Calculated properties

- BaCa2 [Immm]: r²SCAN total magnetic moment 0.00 μB/formula unit
- Ac2CuSbTe2Se3 [Pnma]: r²SCAN total magnetic moment 0.00 μB/formula unit
- K3TaS4 [Pnma]: r2SCAN+rVV10 total magnetic moment 0.00 μB/formula unit
- zircon-type ScVO4 [I41/amd]: r2SCAN+rVV10 total magnetic moment 0.00 μB/formula unit
- Pb2ZnF6 [Imm2]: HSE total magnetic moment 0.00 μB/formula unit
- BiMoSbSe5 [P3]: r2SCAN+rVV10 total magnetic moment 0.00 μB/formula unit
- Na4Sc3UTe8 [R-3m]: r2SCAN+rVV10 total magnetic moment 0.00 μB/formula unit
- CsCl-type TiCo: LDA total magnetic moment 0.00 μB/formula unit
- Co4NiPtAl6 [C2/m]: r2SCAN+rVV10 (remark: another spin order may be lower) total magnetic moment 2.74 μB/formula unit
- SrZnFe(PO4)2 [P-1]: HSE (remark: the magnetic order is undecided) total magnetic moment 0.00 μB/formula unit
- Ba4MgAg2Pb [I4/mmm]: r²SCAN total magnetic moment 0.00 μB/formula unit
- Ni2FeCo [I-4m2]: HSE03 (remark: another spin order may be lower) total magnetic moment 6.38 μB/formula unit